Calculated properties

r2SCAN+rVV10 run on Cs2Li2PuTe4 in C2/m finished: Te 5s-band center vs. VBM (occupied states) = -9.79 eV, number of electrons in occupied 5p states per Te atom = 4.8, Te 5p-band center vs. VBM (occupied states) = -1.21 eV
r2SCAN+rVV10 run on Na2AgU2Se6 in C2/m finished: Se 4p-band center vs. VBM (occupied states) = -2.57 eV
r²SCAN run on Tl3Fe2S4 in Pnma finished: S 3p-band center vs. VBM (occupied states) = -2.79 eV
r2SCAN+rVV10 run on Ge3As2P in C2/m finished: As 4p-band center vs. VBM (occupied states) = -3.43 eV, number of electrons in occupied 3p states per P atom = 3.5, P 3p-band center vs. VBM (occupied states) = -3.78 eV
r2SCAN+rVV10 run on CaLaPS in R3m finished: S 3p-band center vs. VBM (occupied states) = -2.57 eV
r2SCAN+rVV10 run on K2YbMgAs2 in P-4m2 finished: As 4s-band center vs. VBM (occupied states) = -10.90 eV, number of electrons in occupied 4p states per As atom = 4.4, As 4p-band center vs. VBM (occupied states) = -2.75 eV
r2SCAN+rVV10 run on Sb3SBr7 in Cm finished: Br 4p-band center vs. VBM (occupied states) = -2.12 eV
r2SCAN+U run on KLiCeI5 in C2/c finished: I 5p-band center vs. VBM (occupied states) = -1.38 eV
r2SCAN+rVV10 run on CuTiPSe5 in P-1 finished: Se 4p-band center vs. VBM (occupied states) = -3.12 eV
r2SCAN+rVV10 run on ordered CuGaTe1.5S0.5 in C2 finished: Te 5s-band center vs. VBM (occupied states) = -11.81 eV, number of electrons in occupied 5p states per Te atom = 4.4, Te 5p-band center vs. VBM (occupied states) = -3.35 eV, number of electrons in occupied 3p states per S atom = 4.7, S 3p-band center vs. VBM (occupied states) = -4.63 eV
r2SCAN+rVV10 run on Rb2MgZr2Te6 in C2/m finished: Te 5p-band center vs. VBM (occupied states) = -2.25 eV
r2SCAN+rVV10 run on K2MgThTe4 in P2/m finished: Te 5s-band center vs. VBM (occupied states) = -9.88 eV, number of electrons in occupied 5p states per Te atom = 4.9, Te 5p-band center vs. VBM (occupied states) = -1.46 eV
r²SCAN run on chalcopyrite CuInS2 finished: S 3p-band center vs. VBM (occupied states) = -4.08 eV
r2SCAN+rVV10 run on TaTe2Cl6 in P-1 finished: Cl 3p-band center vs. VBM (occupied states) = -2.32 eV
r2SCAN+rVV10 run on MgCdSn2P4 in I-4 finished: P 3p-band center vs. VBM (occupied states) = -2.30 eV
r2SCAN+rVV10 run on RbAgPuS3 in Cmcm finished: Pu 5f-band center vs. VBM (occupied states) = -1.42 eV, number of electrons in occupied 3p states per S atom = 4.6, S 3p-band center vs. VBM (occupied states) = -2.39 eV
r2SCAN+rVV10 run on SrPbCdCl6 in P4_2nm finished: Cl 3p-band center vs. VBM (occupied states) = -1.63 eV
r2SCAN+rVV10 run on K5SnSb3 in P2_1/c finished: Sb 5s-band center vs. VBM (occupied states) = -8.08 eV, number of electrons in occupied 5p states per Sb atom = 4.3, Sb 5p-band center vs. VBM (occupied states) = -1.06 eV
r2SCAN+rVV10 run on K2ScHCl6 in C2/m finished: Cl 3p-band center vs. VBM (occupied states) = -1.46 eV
r2SCAN+rVV10 run on LaVSe4 in P-1 finished: Se 4p-band center vs. VBM (occupied states) = -2.02 eV
r2SCAN+U run on RbNaUCl6 in P-31c finished: Cl 3p-band center vs. VBM (occupied states) = -2.33 eV
r2SCAN+rVV10 run on Ba2CeZnSe5 in Cmc2_1 finished: Zn 3d-band center vs. VBM (occupied states) = -6.24 eV, number of electrons in occupied 4p states per Se atom = 5.0, Se 4p-band center vs. VBM (occupied states) = -1.61 eV
r2SCAN+rVV10 run on BaIn2As2 in P2_1/m finished: As 4s-band center vs. VBM (occupied states) = -10.56 eV, number of electrons in occupied 4p states per As atom = 4.1, As 4p-band center vs. VBM (occupied states) = -2.55 eV
r2SCAN+rVV10 run on RbAuThTe3 in Cmcm finished: Th 5f-band center vs. VBM (occupied states) = -1.28 eV, number of electrons in occupied 5s states per Te atom = 1.7, Te 5s-band center vs. VBM (occupied states) = -10.76 eV, number of electrons in occupied 5p states per Te atom = 4.6, Te 5p-band center vs. VBM (occupied states) = -2.23 eV